FeSe (P4/nmm) / rev-vdW-DF2 (remark: doubtful) / unit cell volume: 72.57 Å³ / number of formula units Z: 2
Sc3PdNi2 (P4/mmm) / DFT-r2SCAN / cell volume V (Z = 1): 98.05 Å³
MgAl2Se4 (Ama2) / DFT-PBEsol / unit cell volume (28 atoms): 700.1 Å³ / volume per atom: 25.00 Å³
cinnabar (HgS) (P3221) / r2SCAN+D3(BJ) / cell volume V (Z = 3): 144.9 Å³
Pt2AgCu (Fm-3m) / DFT-PBE / unit cell volume (16 atoms): 247.0 Å³
TlIn5S6 (P21/m) / r2SCAN+rVV10 / unit cell volume (Z = 2): 601.4 Å³ / volume per atom: 25.06 Å³
NbW6Al (R-3m) / DFT-PBEsol / unit cell volume (hexagonal axes): 377.6 Å³ / number of formula units Z: 3
Lu5Pt2In4 (Pbam) / DFT-r2SCAN / unit cell volume (Z = 2): 504.0 Å³
MgZnW2O8 (P2) / MACE-MPA-0 (machine-learned potential) / unit cell volume: 138.7 Å³ / number of formula units Z: 1
Hg2AsBr (P3m1) / optB88-vdW / volume of the unit cell: 134.9 Å³ / number of atoms in the cell: 4 / volume per atom: 33.74 Å³
Nb2Mo2O11 (C2/m) / DFT-r2SCAN / unit cell volume: 421.5 Å³ / number of formula units Z: 2 / volume per atom: 14.05 Å³
Fe4AlGeO8 (R3) / DFT-r2SCAN / conventional cell volume (hexagonal axes, Z = 12): 1727 Å³